Formula, Space group, Method, Unit cell volume (Z = 4) [Å³]
K2TaBiO6, Fm-3m, PBE, 561.6